Formula  Space group  Method  Result
3C-SiC  -  vdW-DF3-opt2  cell volume V 83.36 Å³; number of atoms in the cell 8; volume per atom 10.42 Å³
Ti2TaW3Al10  P4mm  PET-MAD-S 1.6 (machine-learned potential)  unit cell volume (16 atoms) 246.6 Å³; volume per atom 15.41 Å³